According to r2SCAN, gallium vanadate (GaVO4) (space group C2/m) has a vibrational entropy (50 K) of 4.8 J/(mol K), a vibrational entropy (100 K) of 21.6 J/(mol K), a vibrational entropy (200 K) of 65.4 J/(mol K), a vibrational entropy (298 K) of 104.4 J/(mol K), a vibrational entropy (600 K) of 190.8 J/(mol K) and a vibrational entropy (1000 K) of 262.8 J/(mol K).

At the PBEsol+DMFT level, WCo₇ intermetallic (space group Fm-3m) (-1% isotropic strain within the (001) plane) shows an electronic heat capacity coefficient γ of 68.296 mJ/(mol K²).

According to r2SCAN, Zr₃TcHg₂ intermetallic (space group P4/mmm) has an energy above hull of 0.0 meV/atom, a cohesive energy of 4.38 eV/atom, a states at Fermi level of 0.68 per eV per atom, an unenhanced Sommerfeld coefficient of 9.66 mJ/(mol K²), a density of 10.54 g/cm³ and a formation energy with spin-orbit coupling of -0.382 eV/atom.

According to r2SCAN, Hf4GaGeC2 (space group P-6m2) has an energy above hull of 33 meV/atom, a cohesive energy of 6.79 eV/atom, a states at Fermi level of 0.31 per eV per atom, an unenhanced Sommerfeld coefficient of 5.76 mJ/(mol K²), a density of 11.41 g/cm³ and a formation energy with spin-orbit coupling of -0.869 eV/atom.

According to r2SCAN, HfZrRh4Zn2 (space group P4/mmm) has an energy above hull of 0.0 meV/atom, a cohesive energy of 5.47 eV/atom, a states at Fermi level of 0.17 per eV per atom, an unenhanced Sommerfeld coefficient of 3.12 mJ/(mol K²), a density of 11.08 g/cm³ and a formation energy with spin-orbit coupling of -0.875 eV/atom.

According to r2SCAN, Sr2Pd3AgGa4 (space group P-4m2) has an energy above hull of 37 meV/atom, a cohesive energy of 3.65 eV/atom, a states at Fermi level of 0.49 per eV per atom, an unenhanced Sommerfeld coefficient of 11.5 mJ/(mol K²) and a density of 7.18 g/cm³.

According to r2SCAN, Rh5Zn2GaB2 (space group P4/mbm) has an energy above hull of 31 meV/atom, a cohesive energy of 5.06 eV/atom, a states at Fermi level of 0.24 per eV per atom, an unenhanced Sommerfeld coefficient of 5.6 mJ/(mol K²) and a density of 9.92 g/cm³.

At the r2SCAN level, Mg₅NbIr₆ intermetallic (space group Immm) shows an energy above hull of 20 meV/atom, a cohesive energy of 5.30 eV/atom, a states at Fermi level of 0.34 per eV per atom, an unenhanced Sommerfeld coefficient of 9.6 mJ/(mol K²), a density of 12.66 g/cm³ and a formation energy with spin-orbit coupling of -0.469 eV/atom.

At the PET-OMAD-S (machine-learned potential) level, ordered GaP₀.₂₅As₀.₇₅ (space group P-4m2) shows a lowest optical phonon at the zone centre (negative if imaginary) of 63.36 cm⁻¹, a mean linear thermal expansion coefficient at 300 K of 6.096 10⁻⁶/K, a mean Grüneisen parameter at 300 K of 0.708, a heat capacity at constant pressure at 300 K of 46.22 J/(mol K) and an entropy at 298.15 K of 64.36 J/(mol K).

According to PBEsol+DMFT, the niobium tungsten sulfide NbWS₄ (space group P2/m) has an electronic heat capacity coefficient γ of 9.318 mJ/(mol K²).

At the r2SCAN+rVV10 level, the barium zinc phosphide Ba₂Zn₂P₃ (space group C2/m) shows an isochoric heat capacity (50 K) of 58.8 J/(mol K), an isochoric heat capacity (100 K) of 112.7 J/(mol K), an isochoric heat capacity (200 K) of 152.6 J/(mol K), an isochoric heat capacity (298 K) of 163.8 J/(mol K), an isochoric heat capacity (600 K) of 171.5 J/(mol K) and an isochoric heat capacity (1000 K) of 173.6 J/(mol K).

According to r2SCAN+rVV10, a-Sb₂₉Ge₂₆Te₂₄Se₂₁ (remark: a learned potential made the glass) has a vibrational entropy at 300 K of 5.42 k_B per atom and a zero-point energy of 21.6 meV/atom.

According to r2SCAN, ordered RhSn₀.₇₅Si₀.₂₅ (space group Pm) has an energy above hull of 77 meV/atom, a cohesive energy of 5.04 eV/atom, a states at Fermi level of 0.38 per eV per atom, an unenhanced Sommerfeld coefficient of 1.80 mJ/(mol K²), a density of 9.37 g/cm³ and a formation energy with spin-orbit coupling of -0.513 eV/atom.

At the r2SCAN level, ZrMnRh₄Zn₂ intermetallic (space group P4/mmm) shows an energy above hull of 0.0 meV/atom, a cohesive energy of 4.87 eV/atom, a states at Fermi level of 0.46 per eV per atom, an unenhanced Sommerfeld coefficient of 8.64 mJ/(mol K²) and a density of 9.90 g/cm³.

According to r2SCAN, YAu2ZnAl2 (space group P-3m1) has an energy above hull of 76 meV/atom, a cohesive energy of 3.86 eV/atom, a states at Fermi level of 0.43 per eV per atom, an unenhanced Sommerfeld coefficient of 6.00 mJ/(mol K²), a density of 8.94 g/cm³ and a formation energy with spin-orbit coupling of -0.623 eV/atom.

According to r2SCAN, the lanthanum nickel phosphide La₃Ni₄P₄ (space group Immm) has an energy above hull of 35 meV/atom, a cohesive energy of 5.17 eV/atom, a states at Fermi level of 0.44 per eV per atom, an unenhanced Sommerfeld coefficient of 11.6 mJ/(mol K²) and a density of 6.76 g/cm³.

At the r2SCAN level, Pa3O8 (space group P-62m) shows an energy above hull of 115 meV/atom, a cohesive energy of 7.36 eV/atom, a states at Fermi level of 0.52 per eV per atom, an unenhanced Sommerfeld coefficient of 13.4 mJ/(mol K²), a density of 7.87 g/cm³ and a formation energy with spin-orbit coupling of -3.609 eV/atom.

According to r2SCAN, VW₃Mo₄ intermetallic (space group Pmmm) has an energy above hull of 6 meV/atom, a cohesive energy of 6.45 eV/atom, a states at Fermi level of 0.47 per eV per atom, an unenhanced Sommerfeld coefficient of 8.80 mJ/(mol K²), a density of 13.25 g/cm³ and a formation energy with spin-orbit coupling of -0.052 eV/atom.

At the r2SCAN level, Ti₂PtAl intermetallic (space group Immm) shows an energy above hull of 33 meV/atom, a cohesive energy of 5.43 eV/atom, a states at Fermi level of 0.65 per eV per atom, an unenhanced Sommerfeld coefficient of 6.12 mJ/(mol K²), a density of 8.43 g/cm³ and a formation energy with spin-orbit coupling of -0.771 eV/atom.

According to r2SCAN, TaMn4Pt15 (space group P4/mmm) has an energy above hull of 8 meV/atom, a cohesive energy of 5.88 eV/atom, a states at Fermi level of 0.64 per eV per atom, an unenhanced Sommerfeld coefficient of 30.4 mJ/(mol K²), a density of 18.29 g/cm³ and a formation energy with spin-orbit coupling of -0.556 eV/atom.

According to PBEsol+DMFT, Mg3PtPd8 (space group R-3m) has an electronic heat capacity coefficient γ of 21.13 mJ/(mol K²).

According to PBEsol+DMFT, YNi intermetallic (space group Pm-3m) (with the lattice vectors of YPt) has an electronic heat capacity coefficient γ of 4.506 mJ/(mol K²).

At the r2SCAN level, Y4CuS3 (space group Cmmm) shows an energy above hull of 35 meV/atom, a cohesive energy of 5.40 eV/atom, a states at Fermi level of 0.63 per eV per atom, an unenhanced Sommerfeld coefficient of 11.84 mJ/(mol K²) and a density of 4.93 g/cm³.

According to PBEsol+DMFT, Co₂Ni₄CuPt₃ intermetallic (space group C2) has an electronic heat capacity coefficient γ of 171.4 mJ/(mol K²).